Calculated properties

Ba3La8AuF32 (space group P1) | PBE0 | unit cell volume (44 atoms): 645.5 Å³
AsN2U2 (space group #164) | PBEsol | cell volume V: 82.04 Å³ | number of atoms in the cell: 5
Hg2SSe (space group #156) | r²SCAN | unit cell volume (4 atoms): 111.7 Å³
strontium bismuth oxide Sr3BiO5 (space group #1) | r²SCAN | volume of the conventional unit cell (Z = 4): 616.3 Å³